First-principles data

| Compound | Space group | Case | Functional | Remark | Result |
|---|---|---|---|---|---|
| orthorhombic AgTaS3 | Cmcm | Ta_{i}, at the allowed chemical potentials that minimize its formation energy | r2SCAN with HSE06 band edges | further charges may be stable | formation energy with Fermi level at valence band top (charge +3) 3.39 eV; formation energy with Fermi level at valence band top (charge +2) 3.18 eV |
| orthorhombic Y6Mg5Zn | Cmmm | - | r2SCAN | - | plasma frequency 3.00 eV; rms Fermi velocity 2.85 ×10⁵ m/s; resistivity times mean free path 17.1 ×10⁻¹⁶ Ω m²; lowest plasma frequency 2.92 eV; highest plasma frequency 3.09 eV; resistivity times mean free path along best axis 15.9 ×10⁻¹⁶ Ω m² |
| hexagonal tricobalt nitride | - | - | r2SCAN | - | net magnetic moment 0.0 μB per atom |
| triclinic MgBe3P2N6 | P1 | - | HSE06+BSE | - | binding energy of the lowest direct exciton 0.433 eV; energy of the lowest bright exciton 6.162 eV; refractive index at 589 nm with excitons 2.157 |
| orthorhombic potassium metaarsenate(011) surface | P2_12_12_1 | terminated by KO over KO and O, from the bulk band edges | r2SCAN | - | surface ionization energy 6.5 eV |
| tetragonal NaPdPS4 | I4/mcm | electrons in the conduction band | r2SCAN + spin-orbit coupling | - | highest power factor over relaxation time (300 K) 15 ×10¹⁰ W/(m K² s); highest power factor over relaxation time (600 K) 36 ×10¹⁰ W/(m K² s); highest power factor over relaxation time (900 K) 52 ×10¹⁰ W/(m K² s) |
| TaMoN | P4/nmm | - | phonons alone in r2SCAN, at 300 K | - | mean free path of electrons at 300 K in r2SCAN 15.5 nm |
| cubic Fe2CoGa | F-43m | - | RPA@PBEsol | doubtful: it includes the strain energy of another functional's geometry | formation energy -0.2 eV per atom |
| trigonal Hf2N2Se | P-3m1 | at 300 kelvin | r2SCAN | - | median speed (heat carriers along the worst direction) 1.5 km/s; median lifetime (heat carriers along the worst direction) 16 ps |
| orthorhombic RbNbS3(010) surface | Cmc2_1 | 6.1 Å thin film | optB88-vdW | - | surface ionization energy 4.5 eV |
| monoclinic ZnSiPSb | Cc | - | DSH | - | calculated smallest direct gap 1.342 eV |
| trigonal YSc3Al8 | P3m1 | - | r2SCAN | - | colour CIELAB (L*) 80; colour CIELAB (a*) 1; colour CIELAB (b*) 2; colour CIELAB (C*) 2 |
| VWB3 | Cmcm | - | r2SCAN | - | states at Fermi level with spin-orbit coupling 0.36 per eV per atom; cohesive energy with spin-orbit coupling 6.75 eV/atom |
| tetragonal Y3MgIn2 | P4/mmm | - | r2SCAN | - | colour CIELAB (L*) 81; colour CIELAB (a*) 2; colour CIELAB (b*) 0.00; colour CIELAB (C*) 2 |
| monoclinic YPd3Bi3 | C2/m | - | r2SCAN+rVV10 | - | volume 23 Å³ per atom |
| monoclinic Bi3AlSb2O11 | Pc | - | r2SCAN shifted to the HSE06 gap | - | onset of direct absorption at 1 per μm 4.40 eV; calculated onset above band gap 0.10 eV; onset of direct absorption at 10 per μm 5.02 eV; direct absorption at 589 nm 0.00 per μm; efficiency of an ideal solar cell 0.5 μm thick by direct absorption 0.0 % |
| RbSmS2 (11-20) [R-3m]/YCuS2 (001) [Pnma] stack | - | - | r2SCAN+rVV10 | - | work of separation 0.62 J/m²; shortest distance across 2.17 Å; interface dipole -1.07 eV |
| trigonal Zn7Al2 | P-31m | - | r2SCAN | - | nearest neighbours (Zn–Zn) 2.69 Å; nearest neighbours (Zn–Al) 2.74 Å |
| ZnZrO3 | R-3c | - | r2SCAN | has imaginary modes; without LO-TO splitting | highest zone-center phonon frequency 730 cm⁻¹ |
| monoclinic LaHoPdTe3 | P2_1/m | - | r2SCAN+rVV10 | - | mean Bader charge (La) 1.67 e; mean Bader charge (Ho) 1.73 e; mean Bader charge (Pd) -0.41 e; mean Bader charge (Te) -1.00 e |
| Sr12Ti8O27 | P-1 | - | r2SCAN+U | - | bulk modulus 136 GPa |
| PdGa/CdTe (110) metal-semiconductor junction | - | - | r2SCAN with HSE06 band edges | this method failed its lab check | electron barrier 0.23 eV; hole barrier 1.02 eV |
| rhombohedral LiSn2As2 | R-3m | - | r2SCAN+rVV10, corrected for spin-orbit coupling | - | formation energy -0.3 eV per atom |
| cubic Na4Ga3Si3O12Cl | P-43n | - | r2SCAN | signs depend on the cell's orientation | electrons' part of the Pockels coefficient (r41) -0.56 pm/V |